DFT results

We ran r²SCAN on Mg7In (space group Fm-3m) and found that its volume of the unit cell is 719.0 Å³ and its number of atoms in the cell is 32.
When black P (space group Cmce) is calculated with r2SCAN+D3(BJ), the volume of the unit cell is 155.4 Å³ and the number of atoms in the cell is 8.
We ran optB88-vdW on Mg2PtPd (space group P4/mmm, no. 123) and found that its volume of the unit cell is 63.99 Å³ and its number of formula units Z is 1.
We ran r²SCAN on PtPdHgIn (space group Pmmm, no. 47) and found that its volume of the unit cell (Z = 1) is 70.56 Å³.
We ran r2SCAN-L on C15 HfW2 (space group Fd-3m) and found that its volume of the unit cell is 439.8 Å³ and its number of formula units Z is 8.
When Nb2O5 (space group Pmmn) is calculated with GGA-PBEsol, the volume of the unit cell is 194.1 Å³, the number of atoms in the cell is 14 and the volume per atom is 13.87 Å³.
When LiNbO3-type zinc metagermanate (space group R3c, no. 161) is calculated with rigid-ion Morse (force field), the volume of the unit cell (hexagonal axes) is 283.4 Å³ and the number of atoms in the cell is 30.
We ran GGA-PBEsol on dihafnium silicide (space group P6_3/mmc, no. 194) and found that its volume of the unit cell (6 atoms) is 107.1 Å³ and its volume per atom is 17.85 Å³.
We ran r²SCAN on Ta10NbPd (space group P4/mmm, no. 123) and found that its volume of the unit cell is 424.8 Å³ and its number of atoms in the cell is 24.
When Ru3Ag (space group P4/mmm, no. 123) is calculated with r²SCAN, the volume of the unit cell is 57.81 Å³ and the number of atoms in the cell is 4.
When Ti4Sb3O2 (space group P4/mmm) is calculated with r²SCAN, the volume of the unit cell is 178.2 Å³ and the number of formula units Z is 1.
We ran GGA-PBEsol on V8Ru (space group I4/mmm, no. 139) and found that its volume of the unit cell (Z = 2) is 232.3 Å³ and its volume per atom is 12.90 Å³.
We ran r2SCAN+rVV10 on C16H16N2 (space group P2_1/c, no. 14) and found that its volume of the unit cell (68 atoms) is 633.1 Å³.
When SnGe9 (space group Cm) is calculated with PET-OMAD-S (machine-learned potential), the volume of the unit cell is 477.8 Å³ and the number of formula units Z is 2.
We ran PET-OMAD-S (machine-learned potential) on Ga5As3Se3 (space group Pmm2, no. 25) and found that its volume of the unit cell (11 atoms) is 261.2 Å³ and its volume per atom is 23.74 Å³.
When Ni17S18 (space group R-3m) is calculated with r²SCAN, the volume of the unit cell (hexagonal axes, Z = 3) is 1489 Å³.
When Ru6Co4CuNi (space group P3m1, no. 156) is calculated with GGA-PBEsol, the volume of the unit cell (Z = 1) is 146.3 Å³.
When Ba4SnSb (space group I4_1/amd, no. 141) is calculated with r²SCAN, the volume of the unit cell is 1158 Å³, the number of atoms in the cell is 24 and the volume per atom is 48.25 Å³.
We ran PET-OMat-S (machine-learned potential) on GaAlSb2 (space group Pmn21) and found that its volume of the unit cell is 241.2 Å³ and its number of atoms in the cell is 8.
We ran r²SCAN on HfTaC2 (space group P4/mmm, no. 123) and found that its volume of the unit cell (4 atoms) is 46.86 Å³ and its volume per atom is 11.71 Å³.
We ran r²SCAN on MoW3O12 (space group Im-3m, no. 229) and found that its volume of the unit cell is 437.2 Å³, its number of atoms in the cell is 32 and its volume per atom is 13.66 Å³.
We ran GGA-PBEsol on HfTa3Sb4 (space group R3, no. 146) and found that its volume of the unit cell (hexagonal axes, Z = 3) is 478.0 Å³ and its volume per atom is 19.92 Å³.
We ran r²SCAN on La3Rh2PtSn3 (space group P-62m, no. 189) and found that its volume of the unit cell (9 atoms) is 209.5 Å³.
We ran SevenNet-l3i5 (machine-learned potential) on WMo3 (space group Cmmm, no. 65) and found that its volume of the unit cell (8 atoms) is 127.9 Å³.